We ran PET-OMat-S (machine-learned potential) on AgCu2Sn (P4mm) and found that its volume is 16.7 Å³/atom.

When Y3Ni7Pd2 (R-3m) is calculated with DFT (r2SCAN), the volume is 15.0 Å³/atom.